Calculated properties

Calculations on Ni₂B (I4/mcm) with PBEsol yield a unit cell volume (12 atoms) of 101.9 Å³.
With EAM (force field), we obtain for Co₃Ni (Pmmn) a conventional cell volume of 91.70 Å³ and a number of atoms in the cell of 8.
With r2SCAN, we obtain for Al₅Si₃ (Imma) a unit cell volume of 1126 Å³ and a number of formula units Z of 8.
With PET-MAD-S 1.6 (machine-learned potential), we obtain for Ti3Ag (Imm2) a cell volume V of 136.9 Å³ and a number of formula units Z of 2.
Calculations on Zn₂InGa₂As₃Te₂ (Imm2) with r²SCAN+rVV10 yield a volume of the unit cell of 515.0 Å³, a number of formula units Z of 2 and a volume per atom of 25.75 Å³.
With PET-OMat-S (machine-learned potential), we obtain for CaCdYZn (P4mm) a unit cell volume (4 atoms) of 102.3 Å³.
With r²SCAN+U, we obtain for SrZnNiO3 (Pmc21) a cell volume V of 876.2 Å³ and a number of atoms in the cell of 72.
With MACE-MPA-0 (machine-learned potential), we obtain for InAs (P4₂/mnm) a conventional cell volume (8 atoms) of 250.5 Å³.